First-principles data

## ZrNbN (space group P4/nmm)
vdW-DF3-opt1 results
remark: doubtful: it includes the strain energy of another functional's geometry
formation enthalpy: -1.31 eV per atom

## Ti$_{2}$MoS$_{2}$Se$_{4}$ (space group P3m1)
PET-OMat-S (machine-learned potential) results
remark: doubtful: it includes the strain energy of another functional's geometry
formation enthalpy: -0.91 eV per atom

## PbCdTe$_{2}$ (space group I$\bar{4}$2d)
r2SCAN results
formation enthalpy: -0.39 eV per atom

## Sc4Pt3Ag (space group R-3m)
r2SCAN results
formation enthalpy: -1.07 eV per atom

## ScMg$_{6}$Ag (space group P4/mmm)
r2SCAN results
formation enthalpy: -0.05 eV per atom

## Y$_{5}$SiS$_{4}$ (space group I4/m)
r2SCAN results
formation enthalpy: -2.05 eV per atom

## Sr$_{8}$ON$_{3}$ (space group P6$_{3}$mc)
r²SCAN+rVV10 results
formation enthalpy: -0.95 eV per atom

## CuNiO2 (space group C2/m)
r2SCAN results
formation enthalpy: -0.95 eV per atom

## HfSSe (space group P3m1)
r2SCAN results
remark: doubtful: it includes the strain energy of another functional's geometry
formation enthalpy: -1.46 eV per atom

## Mg2CdZn2S5 (space group I-4m2)
r2SCAN results
formation enthalpy: -1.20 eV per atom

## hexagonal Mn$_{3}$Ge
r²SCAN+rVV10 results
formation enthalpy: -0.14 eV per atom

## ordered NaBa$_{0.5}$Sr$_{0.5}$BO$_{3}$ (space group C2/m), C2/m chemical order, 60% hetero-pairs
PBEsol results
formation enthalpy: -2.59 eV per atom

## Y8InAl2 (space group Immm)
r2SCAN results
formation enthalpy: -0.23 eV per atom

## Bi$_{2}$Mg$_{10}$Te$_{7}$ (space group Cmc2$_{1}$)
r²SCAN+rVV10 results
formation enthalpy: -0.79 eV per atom

## Ba$_{2}$Ca$_{2}$Sb$_{2}$S (space group I4/mmm)
r²SCAN+rVV10 results
formation enthalpy: -1.64 eV per atom

## BeMgCd$_{2}$Te$_{4}$ (space group Cm)
AM05 results
formation enthalpy: -0.45 eV per atom